* Tb3ONSe2 (C2/m, monoclinic), N-site vacancy: DFT-HSE06 (remark: further charges may be stable; 4f levels left out) (+3/+2) thermodynamic transition level above the valence band edge 1.13 eV, (+3/+2) thermodynamic transition level below the conduction band edge 1.80 eV, (+2/+1) thermodynamic transition level above the valence band edge 1.80 eV, (+2/+1) thermodynamic transition level below the conduction band edge 1.14 eV
* VTe4 (P4/mcc, tetragonal): Boltzmann equation in r2SCAN+rVV10 off-diagonal share of the phonon thermal conductivity at 300 K (r2SCAN including dispersion interactions) 2.00 %, anisotropy factor κ_lat(max)/κ_lat(min) at T = 300 K from the BTE with the r2SCAN meta-GGA 2.06, mean phonon Γ/ω (r2SCAN+vdW, 300 K) 0.9 %
* SrGaGe (P63/mmc, hexagonal): DFT-r2SCAN mean on-site interatomic force constant (IFC) for Sr 68 N/m, mean on-site interatomic force constant (IFC) for Ga 97 N/m, mean on-site interatomic force constant (IFC) for Ge 104 N/m
* Pt2AuIn (Pmmm): DFT-r2SCAN Pt 5d partial density of states at the Fermi level per eV per Pt atom 0.20, Au 5d partial density of states at the Fermi level per eV per Au atom 0.10, In 5s partial density of states at the Fermi level per eV per In atom 0.040, In 5p partial density of states at the Fermi level per eV per In atom 0.19